CsMg4SbAs2 (P4/mmm) / HSE06 hybrid DFT / density: 3.595 g/cm³ / mean distance to the nearest neighbour: 2.845 Å / lattice constant a: 4.559 Å / lattice constant c: 11.15 Å / mean distance from the As site to its 4 nearest neighbours: 2.633 Å
NiCu3 (R-3m, no. 166) / r2SCAN meta-GGA / density: 9.25 g/cm³ / energy above competing phases: 17 meV/atom / cohesive energy: 4.07 eV/atom / states at Fermi level: 0.58 per eV per atom